Compound, Symmetry, Case, Functional, Remark, Result
ScBO3, C2/c, -, r2SCAN, -, net magnetic moment μ 0.00 μB per atom
Sn2Ge2SSe3, Pm, 4 + 4 superlattice, LDA, -, effective mass of electrons 0.26 m_e
ScGa2, "Cmmm, No. 65", -, r2SCAN, -, imaginary part of the interband dielectric function at 0.5 eV 55; imaginary part of the interband dielectric function at 0.75 eV 50; imaginary part of the interband dielectric function at 1 eV 44; imaginary part of the interband dielectric function at 1.25 eV 33; imaginary part of the interband dielectric function at 1.5 eV 27; imaginary part of the interband dielectric function at 2 eV 28
EuAl3(BO3)4, "C2, No. 5", -, HSE06, -, calculated Eg^dir 2.98 eV
Lu3Au3Sb4, I-43d, -, r2SCAN, -, average phonon frequency of the Lu atoms 81 cm-1; average phonon frequency of the Au atoms 91 cm-1; average phonon frequency of the Sb atoms 123 cm-1
Mg4Pd5Bi, "P4/mmm, No. 123", -, r2SCAN, -, average Bader charge of Mg 1.58 e; average Bader charge of Pd -1.32 e; average Bader charge of Bi 0.28 e
monolayer GeSe on Mo(110), -, -, r²SCAN+rVV10, the sheet didn't stay whole, unrelaxed W_sep 4.32 J m⁻²; interlayer distance 2.17 Å; WF of the contact 4.67 eV; vacuum level (VL) shift due to the added sheet 0.318 eV
IrAsSe, Pca21, -, r2SCAN, -, √⟨u²⟩ per Cartesian component for Ir at 298 K 0.049 Å; √⟨u²⟩ per Cartesian component for As at 298 K 0.055 Å; √⟨u²⟩ per Cartesian component for Se at 298 K 0.056 Å